Calculated properties

silver chromium diselenide in P6_3/mmc, No. 194
functional: r²SCAN
in-plane electron effective mass m*ab: 0.54 mₑ
me* along c: 1.7 mₑ

HgP2H4 in Cc, No. 9
functional: r²SCAN
CB effective mass me* at 6° from the a* direction: 0.32 mₑ
electron effective mass along the b axis: 0.92 mₑ
effective mass mn* for electrons 6° away from the c axis: 1.8 mₑ